DFT results

With vdW-DF-cx, we obtain for LiCa3OsO6 in No. 167 a volume of the conventional unit cell (hexagonal axes) of 786.7 Å³ and a number of atoms in the cell of 66.
Calculations on Pb2HfTaO6 in No. 123 with MACE-MPA-0 (machine-learned potential) yield a unit cell volume of 140.4 Å³ and a number of atoms in the cell of 10.